Computed values

## Pd5Bi in Cmme
HSE06 results
volume of the unit cell (24 atoms): 390.5 Å³
volume per atom: 16.27 Å³

## InF₃ in Pm-3m, #221
PBE results
volume of the unit cell: 73.72 Å³
number of atoms in the cell: 4
volume per atom: 18.43 Å³

## Sc₆IrCo₅ in Cmmm, #65
SevenNet-0 (machine-learned potential) results
volume of the unit cell (24 atoms): 373.9 Å³

## Sr₂Rh₅As₄ in Fmmm, #69
r2SCAN results
volume of the unit cell: 841.3 Å³
number of formula units Z: 4